DFT results

formula  symmetry  method  bulk modulus K [GPa]
In2Ni3W  P4/mmm  DFT-LDA  189
BiScTe  P4/nmm  HISS  66